Calculated properties

* Fm-3m BaF₂(111) deposited on I4/mmm WSi₂(110): r²SCAN+rVV10 (remark: an idealized interface; this method failed its lab check) inverse interface capacitance with frozen ions -0.7 m²/F, added equivalent oxide thickness with frozen ions -0.2 Å
* P4₂/nmc ZrO₂(001) deposited on Fm-3m Cu(100): r²SCAN+rVV10 (remark: an idealized interface; this method failed its lab check) inverse interface capacitance with frozen ions -0.2 m²/F, added equivalent oxide thickness with frozen ions -0.1 Å
* P21/c HfO2(11-1) on Fm-3m TiN(100): r²SCAN+rVV10 (remark: an idealized interface; this method failed its lab check) inverse interface capacitance with frozen ions 0.1 m²/F, added equivalent oxide thickness with frozen ions 0.1 Å